Computed values

Sc6NiRh5 (space group Immm)
functional: r2SCAN
remark: metallic, and in good metals electrons carry most of the heat
bulk over shear modulus: 2.96
longitudinal sound speed: 5.42 km/s
transverse sound speed: 2.62 km/s
mean sound speed: 2.94 km/s
Debye temperature: 344 K
minimum lattice thermal conductivity: 0.92 W/(m K)

TaNi2Ir (space group Cmcm)
functional: r2SCAN
remark: metallic, and in good metals electrons carry most of the heat
bulk over shear modulus: 2.45
longitudinal sound speed: 5.19 km/s
transverse sound speed: 2.67 km/s
mean sound speed: 2.99 km/s
Debye temperature: 378 K
minimum lattice thermal conductivity: 1.1 W/(m K)

RhGeTe3 (space group R-3)
functional: r2SCAN+rVV10
bulk over shear modulus: 1.85
longitudinal sound speed: 3.04 km/s
transverse sound speed: 1.70 km/s
mean sound speed: 1.90 km/s
Debye temperature: 189 K
minimum lattice thermal conductivity: 0.40 W/(m K)

PSe (space group P21/c)
functional: r2SCAN+rVV10
bulk over shear modulus: 1.84
longitudinal sound speed: 2.64 km/s
transverse sound speed: 1.48 km/s
mean sound speed: 1.65 km/s
Debye temperature: 165 K
minimum lattice thermal conductivity: 0.35 W/(m K)